{"compound": "SnPbHgO2Cl2", "space_group": "Cm", "method": "DFT-PBEsol", "cell volume (Z = 2) [Å³]": 296.8}
{"compound": "Y8C4Bi", "space_group": "C2/m", "method": "DFT-r2SCAN", "cell volume [Å³]": 584.2, "number of atoms in the cell": 26, "volume per atom [Å³]": 22.47}
{"compound": "Sn6SSe5", "space_group": "P2/m", "method": "SevenNet-l3i5 (machine-learned potential)", "cell volume [Å³]": 327.7, "number of formula units Z": 1, "volume per atom [Å³]": 27.31}
{"compound": "VCoGe", "space_group": "F-43m", "method": "CAM-B3LYP", "cell volume [Å³]": 160.5, "number of atoms in the cell": 12}
{"compound": "Mo", "space_group": "Im-3m", "method": "DFT-PBEsol", "cell volume [Å³]": 30.68, "number of atoms in the cell": 2, "volume per atom [Å³]": 15.34}
{"compound": "NaAlSiO4", "space_group": "I-4", "method": "DFT-PBEsol", "cell volume [Å³]": 188.4, "number of formula units Z": 2}
{"compound": "intermetallic FeIr3", "space_group": "I4/mmm", "method": "DFT-r2SCAN", "cell volume [Å³]": 110.3, "number of atoms in the cell": 8, "volume per atom [Å³]": 13.79}
{"compound": "intermetallic BaCaCu4In2", "space_group": "Pmm2", "method": "DFT-PBEsol", "cell volume [Å³]": 165.4, "number of atoms in the cell": 8}
{"compound": "MgFeB4 (magnesium iron boride)", "space_group": "Cmmm", "method": "DFT-r2SCAN", "cell volume [Å³]": 203.5, "number of atoms in the cell": 24}
{"compound": "NaCu2TaSe4 (sodium copper tantalum selenide)", "space_group": "P-42m", "method": "r2SCAN+rVV10", "cell volume [Å³]": 222.0, "number of formula units Z": 1, "volume per atom [Å³]": 27.75}
{"compound": "intermetallic Mn2AlZn", "space_group": "P4/mmm", "method": "DFT (LDA)", "cell volume (Z = 1) [Å³]": 48.74}
{"compound": "MgTe (magnesium telluride)", "space_group": "R-3m", "method": "r2SCAN+D4", "cell volume (hexagonal axes, 12 atoms) [Å³]": 401.0, "volume per atom [Å³]": 33.41}
{"compound": "Mg6MnO8 (magnesium manganese oxide)", "space_group": "Fm-3m", "method": "MACE-MPA-0 (machine-learned potential)", "cell volume (60 atoms) [Å³]": 615.5, "volume per atom [Å³]": 10.26}
{"compound": "Rb2NaGaAs2 (rubidium sodium gallium arsenide)", "space_group": "Ibam", "method": "HSEsol", "cell volume (Z = 4) [Å³]": 684.5, "volume per atom [Å³]": 28.52}
{"compound": "Li2Zn4W4SiO16F6", "space_group": "C2/m", "method": "r2SCANh", "cell volume (Z = 2) [Å³]": 721.4, "volume per atom [Å³]": 10.93}
{"compound": "ordered RuGe0.2Si0.8", "space_group": "P4/mmm", "method": "PET-MAD-S 1.6 (machine-learned potential)", "cell volume [Å³]": 126.3, "number of atoms in the cell": 10}
{"compound": "LaScO3 (lanthanum scandium oxide)", "space_group": "P-6m2", "method": "PET-OMat-S+D3(BJ) (machine-learned potential)", "cell volume [Å³]": 92.81, "number of formula units Z": 1}
{"compound": "AgAu2Sn", "space_group": "Pmm2", "method": "DFT-PBE", "cell volume (Z = 2) [Å³]": 159.1}
{"compound": "trirutile MgTa2O6", "method": "MACE-MPA-0 (machine-learned potential)", "cell volume [Å³]": 211.9, "number of atoms in the cell": 18}
{"compound": "InTaN (indium tantalum nitride)", "space_group": "Ima2", "method": "DFT-r2SCAN", "cell volume (Z = 32) [Å³]": 1518}
{"compound": "Li2SiO3", "space_group": "Cmc21", "method": "DFT (LDA)", "cell volume (Z = 4) [Å³]": 224.3}
{"compound": "Sr3ZrSn2O9", "space_group": "Cmmm", "method": "DFT-PBE", "cell volume (30 atoms) [Å³]": 423.6}
{"compound": "KBeVO4 (potassium beryllium vanadium oxide)", "space_group": "P-3m1", "method": "r2SCAN+rVV10", "cell volume [Å³]": 193.8, "number of formula units Z": 2}
{"compound": "MgHgS2", "space_group": "P3m1", "method": "DFT-PBEsol", "cell volume [Å³]": 191.6, "number of formula units Z": 2}